First-principles data

- ZrCu2Zn9 (space group I41/amd): DFT (r2SCAN) field gradient Vzz (Zr) -1.19 ×10²¹ V/m², field gradient's asymmetry (Zr) 0.00, quadrupole coupling size (Zr) 5.06 MHz, highest NQR line (Zr) 1.52 MHz, field gradient Vzz (Cu) 1.38 ×10²¹ V/m², field gradient's asymmetry (Cu) 0.45
- polar orthorhombic HfO2, interstitial Zr diffusion, charge state +2, unpaired electrons: 2: RPA+ on r2SCAN's orbitals (remark: The search reached its limit of time before it had tried every likely hop, so a lower path is likelier than usual; r2SCAN's barrier changed by +0.51 eV from the smaller supercell to the larger, so it may not be converged in the cell's size; If the spin changes on the way, to 0 unpaired electrons, the barrier in r2SCAN could be as low as 2.00 eV; If the spin changes on the way, to 0 unpaired electrons, the barrier in HSE06 could be as low as 2.05 eV; this method missed its lab check) migration barrier (within the (0 1 0) plane) 2.81 eV